monoclinic CsTlVCl6 [C2] | r2SCAN+U+rVV10 | avg. Bader vol. (Cs): 39.3 Å3 | avg. Bader vol. (Tl): 31.8 Å3 | avg. Bader vol. (V): 8.4 Å3 | avg. Bader vol. (Cl): 31.2 Å3
triclinic LaMnGeO5 [P-1] | r2SCAN+U and HSE06 | strongest IR peak position: 605 cm-1 | integrated IR intensity (strongest peak): 1324 km/mol | sum of IR intensities: 6417 km/mol | maximum polar-mode LO frequency ωLO: 815 cm-1